Calculated properties

Hf2VC3 (space group I4/mmm)
functional: DFT-PBEsol
unit cell volume: 134.2 Å³
number of formula units Z: 2

YAuSnS3 (space group Cmcm)
functional: DFT-PBEsol
unit cell volume (24 atoms): 561.6 Å³

SrAg6Si2 (space group P4/mmm)
functional: DFT-r2SCAN
unit cell volume (9 atoms): 170.8 Å³

Pb2SSe (space group Amm2)
functional: rVV10
unit cell volume: 227.5 Å³
number of formula units Z: 2

Hg2Zn3S5 (space group R3m)
functional: DFT-PBEsol
unit cell volume (hexagonal axes): 647.7 Å³
number of formula units Z: 3
volume per atom: 21.59 Å³

Ba2PAt (space group R-3m)
functional: r2SCAN+rVV10
unit cell volume (hexagonal axes, 12 atoms): 493.0 Å³
volume per atom: 41.08 Å³

Al4P3N (space group Pm-3m)
functional: PET-OMAD-S (machine-learned potential)
unit cell volume (8 atoms): 114.0 Å³

Si2CGe (space group Pmn21)
functional: DFT (LDA)
unit cell volume: 115.8 Å³
number of atoms in the cell: 8

HoFe3Ge2 (space group Pnma)
functional: DFT-r2SCAN
unit cell volume: 371.5 Å³
number of formula units Z: 4
volume per atom: 15.48 Å³

rock salt zirconium monoxide
functional: DFT-PBE
unit cell volume (Z = 4): 98.00 Å³

Cd2TiO4 (space group Pbam)
functional: DFT-r2SCAN
unit cell volume (Z = 2): 166.9 Å³

In3AlPAs3 (space group Pmm2)
functional: DFT-r2SCAN
unit cell volume: 210.0 Å³
number of formula units Z: 1

PtCuGe2 (space group Pnnm)
functional: SevenNet-l3i5 (machine-learned potential)
unit cell volume: 134.1 Å³
number of formula units Z: 2
volume per atom: 16.77 Å³

CsVH2Br8 (space group P-1)
functional: r2SCAN+rVV10
unit cell volume: 331.2 Å³
number of atoms in the cell: 12

strontium aluminum niobate (space group P4/mmm)
functional: MACE-MPA-0 (machine-learned potential)
unit cell volume: 125.2 Å³
number of atoms in the cell: 10

W2Al (space group I4/mmm)
functional: DFT-r2SCAN
unit cell volume (6 atoms): 93.25 Å³

La2Sc2HfZrPt4 (space group C222)
functional: AM05
unit cell volume: 445.3 Å³
number of formula units Z: 2
volume per atom: 22.27 Å³

CsGdCdSe3 (space group Cmcm)
functional: DFT-PBEsol
unit cell volume: 743.0 Å³
number of formula units Z: 4

water (space group P42nm)
functional: MACE-MPA-0+D3(BJ) (machine-learned potential)
unit cell volume: 40.12 Å³
number of atoms in the cell: 6

Sn3MoO8 (space group Immm)
functional: DFT-PBEsol
unit cell volume (Z = 2): 290.0 Å³

SrPtCu4 (space group P-6m2)
functional: DFT-PBEsol
unit cell volume: 95.25 Å³
number of atoms in the cell: 6

Sc3Al2Ga2N7 (space group R3m)
functional: DFT-PBEsol
unit cell volume (hexagonal axes, 42 atoms): 414.7 Å³

Li2In2GeS6 (space group Cc)
functional: DFT-HSE06
unit cell volume (44 atoms): 1019 Å³

IrCrO4 (space group Cmmm)
functional: DFT-r2SCAN
unit cell volume (Z = 2): 121.6 Å³